Simulation summary

| crystal | space group | theory | DOS(E_F) [per eV per atom] |
|---|---|---|---|
| tetragonal LuFe₄Ge₂ | P4₂/mnm, No. 136 | r²SCAN | 0.50 |
| cubic Y₁₂Co₆Bi | Im-3, No. 204 | r²SCAN | 0.53 |
| monoclinic La₂SiBC | P2₁/m, No. 11 | r²SCAN | 0.55 |
| orthorhombic GdPt₂Si | Pnma, No. 62 | r²SCAN | 0.36 |
| trigonal HfNb₃Cr₈ | P3m1, No. 156 | r²SCAN | 0.58 |
| orthorhombic V₃Ag | Cmmm, No. 65 | r²SCAN | 0.93 |
| cubic LaMn₄P₁₂ | Im-3, No. 204 | r²SCAN | 0.28 |
| monoclinic Ba₃Au₄Ge₂ | C2/m, No. 12 | r²SCAN | 0.54 |
| cubic ScIrPtSn | F-43m, No. 216 | r²SCAN | 0.58 |
| orthorhombic LaBeGe₂ | Cmcm, No. 63 | r²SCAN | 0.31 |
| cubic Ra₂CaReO₆ | Fm-3m, No. 225 | r²SCAN | 0.34 |
| tetragonal Hf₄MoGe₃ | I4/mcm, No. 140 | r²SCAN | 0.34 |
| tetragonal TiNbPt₆ | P4/mmm, No. 123 | r²SCAN | 0.75 |
| Pd3GaSn | P21/m | r²SCAN | 0.28 |
| orthorhombic Sc₅Si₂S₂ | Cmce, No. 64 | r²SCAN | 0.66 |
| orthorhombic Pt₅In₃ | Cmmm, No. 65 | r²SCAN | 0.31 |
| orthorhombic Rh₆Zn₅Ge | Cmmm, No. 65 | r²SCAN | 0.33 |
| monoclinic VRh₂Pt₆ | C2/m, No. 12 | r²SCAN | 1.01 |
| cubic Fe₂CoAl | F-43m, No. 216 | r²SCAN | 0.80 |
| hexagonal Zr₃Ni₂Cu₄ | P-62m, No. 189 | r²SCAN | 0.57 |
| cubic Ru₂AlSi | Fm-3m, No. 225 | r²SCAN | 0.40 |
| monoclinic Mg₅Ga₅Al₂ | C2/m, No. 12 | r²SCAN | 0.32 |
| tetragonal Fe₃Al | I4/mmm, No. 139 | r²SCAN | 0.53 |
| tetragonal Zr₂Ni₂Zn | P4/mbm, No. 127 | r²SCAN | 0.77 |